First-principles data

crystal & symmetry & theory & temperature derivative of the conduction band minimum energy at 300 K without thermal expansion [meV/K] & CBM ZPR (fixed lattice) [meV] & CBM renormalization at 300 K without thermal expansion [meV] \\
\hline
ZnMg$_3$O$_4$ & P4/mmm & r2SCAN & -0.25 & -194 & -227 \\